First-principles data

α-pentatantalum trisilicide by DFT (r2SCAN) -> volume of the conventional unit cell 505.3 Å³, number of formula units Z 4
CuHf4Zn (space group P4/mmm, No. 123) by DFT (PBEsol) -> conventional cell volume (Z = 1) 111.1 Å³, volume per atom 18.51 Å³
AlMg3N3 (space group P4/mmm, No. 123) by SevenNet-0 (machine-learned potential) -> volume of the unit cell 82.10 Å³, number of formula units Z 1
vanadium monoxide (space group P3m1, No. 156) by r2SCAN+U -> unit-cell volume 184.7 Å³, number of formula units Z 9
AlIn3N3P (space group P3m1, No. 156) by DFT-LDA -> unit cell volume (8 atoms) 129.6 Å³
Cu4CoSi2S7 (space group C2) by PET-OMat-S+D3(BJ) (machine-learned potential) (remark: not the ground state) -> conventional cell volume (Z = 2) 479.0 Å³, volume per atom 17.11 Å³
Zr3VMo2Ge4 (space group Amm2) by TM -> volume of the conventional unit cell 336.5 Å³, number of atoms in the cell 20
Ag2Al2La (space group I4/mmm, No. 139) by r2SCAN+SOC -> volume of the conventional unit cell 214.9 Å³, number of formula units Z 2
AlGaIn4N6 (space group Cm, No. 8) by PET-OMAD-S (machine-learned potential) -> volume of the unit cell (24 atoms) 333.1 Å³
CaNi4Cu8 (space group I4/mmm) by DFT (r2SCAN) -> unit-cell volume (26 atoms) 325.0 Å³
Cl4Cr4OS3 (space group Pmm2, No. 25) by rev-vdW-DF2 -> conventional cell volume 227.8 Å³, number of formula units Z 1
Al6CoNi2 (space group P-31m, No. 162) by MEAM (force field) -> conventional cell volume 127.7 Å³, number of atoms in the cell 9
PZT 75/25 (space group Pm, No. 6) by DFT (r2SCAN) -> conventional cell volume 284.2 Å³, number of atoms in the cell 20
TiMo3N4 (space group P-6m2) by DFT (PBEsol) -> cell volume V 77.82 Å³, number of atoms in the cell 8, volume per atom 9.728 Å³
C11H9ClO4 (space group P21) by r2SCAN+rVV10 -> unit-cell volume 472.0 Å³, number of formula units Z 2
hcp scandium (space group P63/mmc, No. 194) by DFT (PBEsol) -> unit-cell volume 47.18 Å³, number of atoms in the cell 2
AlAuS2 (space group R-3m, No. 166) by DFT (r2SCAN) -> volume of the unit cell (hexagonal axes, Z = 3) 232.6 Å³
CoLa2Sr (space group R3m, No. 160) by DFT (r2SCAN) -> unit cell volume (hexagonal axes) 441.1 Å³, number of formula units Z 3, volume per atom 36.76 Å³
AsBiInSb (space group R3m, No. 160) by MACE-MPA-0 (machine-learned potential) -> unit-cell volume (hexagonal axes, 12 atoms) 339.7 Å³, volume per atom 28.31 Å³
MgAgAs (space group F-43m) by DFT (PBEsol) -> unit cell volume (Z = 4) 238.1 Å³
rock-salt RbBr (space group Fm-3m) by revTPSS -> unit cell volume (8 atoms) 343.9 Å³
AsC2Ti3 (space group P63/mmc, No. 194) by DFT (PBEsol) -> unit-cell volume (Z = 2) 142.6 Å³, volume per atom 11.88 Å³
Ag2Ti (space group Cmmm, No. 65) by DFT (PBEsol) -> unit cell volume 201.4 Å³, number of atoms in the cell 12
N4Sc2Ti3 (space group P-3m1, No. 164) by DFT (r2SCAN) -> cell volume V 101.5 Å³, number of atoms in the cell 9, volume per atom 11.28 Å³